{"formula": "TaNbC2", "sg": "P-6m2", "case": "at 20 GPa", "xc": "PBEsol+DMFT", "electronic specific-heat coefficient γ [mJ/(mol K²)]": 3.308}
{"formula": "orthorhombic NiAgCu₆", "sg": "Pmm2", "case": "+2% biaxial strain in the (010) plane, other dimensions held", "xc": "PBEsol+DMFT", "electronic specific-heat coefficient γ [mJ/(mol K²)]": 10.808}
{"formula": "WNi₂", "case": "(110)-oriented film, about 11 Å thick ({111} on the underlying cubic axes)", "xc": "PBEsol+DMFT", "electronic specific-heat coefficient γ [mJ/(mol K²)]": 5.781}
{"formula": "monoclinic Ta₂NbW₂Si₄", "sg": "C2/m", "xc": "PBEsol+DMFT", "electronic specific-heat coefficient γ [mJ/(mol K²)]": 10.152}
{"formula": "tetragonal La₂NiZnC", "sg": "P4/mmm", "xc": "PBEsol+DMFT", "electronic specific-heat coefficient γ [mJ/(mol K²)]": 9.015}
{"formula": "hexagonal TaFeB", "sg": "P6̄2m", "case": "(101̄0) slab, 15.3 Å film", "xc": "PBEsol+DMFT", "electronic specific-heat coefficient γ [mJ/(mol K²)]": 6.027}
{"formula": "trigonal VSnGe", "sg": "P3₁12", "xc": "PBEsol+DMFT", "electronic specific-heat coefficient γ [mJ/(mol K²)]": 10.902}
{"formula": "trigonal La₂Ag₃NiAl₂", "sg": "P3m1", "xc": "PBEsol+DMFT", "electronic specific-heat coefficient γ [mJ/(mol K²)]": 16.032}
{"formula": "trigonal ZrCo₂P₂", "sg": "P3̄m1", "case": "(112̄0) slab, 5.4 Å film", "xc": "PBEsol+DMFT", "electronic specific-heat coefficient γ [mJ/(mol K²)]": 18.045}
{"formula": "tetragonal TiVGe", "sg": "I4/mmm", "case": "+0.5% uniaxial strain along [100]", "xc": "PBEsol+DMFT", "electronic specific-heat coefficient γ [mJ/(mol K²)]": 4.908}
{"formula": "Cr2Rh2C", "sg": "R-3m", "case": "(10-11) surface, 4.7 Å film", "xc": "PBEsol+DMFT", "electronic specific-heat coefficient γ [mJ/(mol K²)]": 21.720}
{"formula": "cubic Co₅In₃", "sg": "Im3̄m", "xc": "PBEsol+DMFT", "electronic specific-heat coefficient γ [mJ/(mol K²)]": 42.336}
{"formula": "tetragonal LaCoP", "sg": "I4₁md", "xc": "PBEsol+DMFT", "electronic specific-heat coefficient γ [mJ/(mol K²)]": 11.652}
{"formula": "trigonal LaZrCo₂Ge₂", "sg": "P3̄m1", "xc": "PBEsol+DMFT", "electronic specific-heat coefficient γ [mJ/(mol K²)]": 13.080}
{"formula": "tetragonal YTa₄Mn₅", "sg": "P4/mmm", "xc": "PBEsol+DMFT", "electronic specific-heat coefficient γ [mJ/(mol K²)]": 46.88}
{"formula": "orthorhombic Ag₆NiRh₂Au₃", "sg": "Cmmm", "xc": "PBEsol+DMFT", "electronic specific-heat coefficient γ [mJ/(mol K²)]": 30.66}